crystal & space group & theory & volume-normalized absorption cross section of a small nanosphere in water (400–700 nm) [μm²/μm³] & volume-normalized absorption cross section of a small nanosphere in water (700–1350 nm) [μm²/μm³] \\
\hline
InCu9Mg2 & #166 & DFT (r2SCAN) & 22 & 1.5 \\
PdNb5Ta4 & #123 & DFT (r2SCAN) & 15 & 3.7 \\
AlGa4In3Ba2 & #115 & DFT (r2SCAN) & 12 & 4.7 \\
Ag12ZnSn3 & P4/mmm & DFT (r2SCAN) & 21 & 1.7 \\
AlGa2Au4Sr & #166 & DFT (r2SCAN) & 14 & 2.9 \\
AuAgSr4N2 & #38 & DFT (r2SCAN) & 23 & 4.2 \\
In3BaGe2 & #12 & DFT (r2SCAN) & 11 & 4.0 \\
Ru2CaGe2 & #70 & DFT (r2SCAN) & 14 & 6.7 \\
Na2Ag2HfTe4 & C2/m & r2SCAN+rVV10 & 12 & 1.6 \\
Pd3B & P6322 & DFT (r2SCAN) & 21 & 5.2 \\
PdAgTe & #216 & DFT (r2SCAN) & 14 & 17 \\
La2Pd5Zn5 & Pmmm & DFT (r2SCAN) & 24 & 5.0 \\
Ru3P2 & #164 & DFT (r2SCAN) & 11 & 8.5 \\
Zn3RhLa & #11 & DFT (r2SCAN) & 15 & 5.1 \\
Ga7PdLa2 & #99 & DFT (r2SCAN) & 12 & 4.1 \\
AuPdSe4 & #10 & DFT (r2SCAN) & 16 & 6.8 \\
Al2CoTi3C & #227 & DFT (r2SCAN) & 15 & 5.1 \\
SnNi2La2 & #15 & DFT (r2SCAN) & 15 & 4.8 \\
RhHfAs & #62 & DFT (r2SCAN) & 11 & 2.7 \\
Y2ScIn3 & P4/mmm & DFT (r2SCAN) & 15 & 4.0 \\
Zn3IrLa3 & #12 & DFT (r2SCAN) & 19 & 5.5 \\
IrHo & #221 & DFT (r2SCAN) & 25 & 3.9 \\
InCuRhTi & #216 & DFT (r2SCAN) & 12 & 3.9 \\
shandite In2Co3S2 & - & DFT (r2SCAN) & 14 & 3.9 \\
Ta5Mn4Rh & P4/mmm & DFT (r2SCAN) & 7.9 & 3.7 \\
InPd2 & #62 & DFT (r2SCAN) & 24 & 4.4 \\
Rh (rhodium) & #225 & DFT (r2SCAN) & 6.3 & 1.4 \\
BaZn5 & P6/mmm & DFT (r2SCAN) & 11 & 4.5 \\
AuCa2Te & #63 & r2SCAN+rVV10 & 11 & 14 \\
SnAgSrBa & #216 & DFT (r2SCAN) & 19 & 6.7 \\
Ni4ZrSc2Ge4 & #71 & DFT (r2SCAN) & 14 & 5.0 \\
Sn5Sc2 & #59 & DFT (r2SCAN) & 13 & 3.6 \\